Simulation summary

Within DFT (r2SCAN), AsF5Sr (#57) is found to have a formation energy of -3.09 eV per atom.
Within DFT (r2SCAN), ordered Hf0.5Zr0.5N (#194) is found to have a formation energy of -1.97 eV per atom.
Within SevenNet-l3i5 (machine-learned potential), Ag2Cl6RbY (#148) is found to have a formation energy of -1.55 eV per atom.
O14P4Pd3Tl2 (#74) was studied in DFT (r2SCAN), where its formation energy equals -1.73 eV per atom.
EuGe2K4Se6 (#5) was studied in r2SCAN+rVV10, where its formation energy equals -1.26 eV per atom.
V6AlFeN2 (Amm2) was studied in hybrid DFT (HSE06), where its formation energy equals -0.54 eV per atom.
Fe11O20Ti4 (#15) was studied in r2SCAN+U, where its formation energy equals -2.12 eV per atom.
PtS6SnTi (#156) was studied in hybrid DFT (HSE06) (remark: doubtful: it includes the strain energy of another functional's geometry), where its formation energy equals -0.74 eV per atom.
Within r2SCAN+rVV10, CeHgRbSe3 (#63) is found to have a formation energy of -1.44 eV per atom.
Within DFT (r2SCAN), LiO6Sr3Ta (#167) is found to have a formation energy of -3.08 eV per atom.
A random alloy of Bi1.25Ru0.75Te3 (R-3m) was studied in r2SCAN+rVV10, where its formation energy equals -0.12 eV per atom.
Within r2SCAN+U, double perovskite Ba2MnMoO6 is found to have a formation energy of -2.66 eV per atom.
Within r2SCAN+rVV10, Fe5Ir3 (#166) is found to have a formation energy of -0.03 eV per atom.
Within DFT (r2SCAN), CsLiF2 (C2/c) is found to have a formation energy of -3.02 eV per atom.
Within r2SCAN+D3(BJ)+SOC, As3BGa4Sb2 (#8) (remark: doubtful: it includes the strain energy of another functional's geometry) is found to have a formation energy of -0.20 eV per atom.
CdClCs2I3 (#71) was studied in rSCAN, where its formation energy equals -1.54 eV per atom.
YRu6P4 (P-6m2) was studied in DFT (r2SCAN), where its formation energy equals -0.82 eV per atom.
Within rev-vdW-DF2, GeLi2Te4Zn (#121) is found to have a formation energy of -0.48 eV per atom.
Within r2SCAN+rVV10, C11H6Cl2FN (P-1) is found to have a formation energy of -0.12 eV per atom.
Cl6MgSnV (#163) was studied in r2SCAN+U, where its formation energy equals -1.60 eV per atom.
In2RhZr (#63) was studied in DFT (r2SCAN), where its formation energy equals -0.52 eV per atom.
BPd4Sn (#36) was studied in DFT (r2SCAN), where its formation energy equals -0.33 eV per atom.
Na2CuCoF7 (C2/c) was studied in r2SCAN+U, where its formation energy equals -2.41 eV per atom.
Within DFT (r2SCAN), Al22Mg7O40 (#8) is found to have a formation energy of -3.23 eV per atom.